Computed values

Within r2SCAN+rVV10, post-perovskite CaIrO$_3$ is found to have a crystal cohesive energy of 5.62 eV per atom.
Within r2SCAN, tetragonal europium palladium silicide EuPd$_2$Si$_2$ (I4/mmm) is found to have a crystal cohesive energy of 4.79 eV per atom.
BaZnOS (Cmcm) was studied in r2SCAN, where its crystal cohesive energy equals 4.36 eV per atom.
Within RPA, orthorhombic nickel silicide Ni$_2$Si (Pnma) (r2SCAN-optimized structure) is found to have a crystal cohesive energy of 4.77 eV per atom.
Rb2Cu2TiS4 (P42/mcm) was studied in r2SCAN, where its crystal cohesive energy equals 4.10 eV per atom.
Within r2SCAN, monoclinic titanium sulfide TiS$_3$ (P2$_1$/m) is found to have a crystal cohesive energy of 4.50 eV per atom.
Within r2SCAN, La3Se4 (I-43d) is found to have a crystal cohesive energy of 5.43 eV per atom.
B2 HfCo (Pm$\bar{3}$m) (r2SCAN-optimized structure) was studied in RPA, where its crystal cohesive energy equals 5.61 eV per atom.
rhombohedral indium fluoride InF$_3$ (R$\bar{3}$c) (r2SCAN-optimized structure) was studied in RPA, where its crystal cohesive energy equals 3.85 eV per atom. As measured, it has a cohesive energy of 4.31 eV per atom (heats of formation).
K2EuGeSe5 (P21/c) was studied in r2SCAN, where its crystal cohesive energy equals 3.48 eV per atom.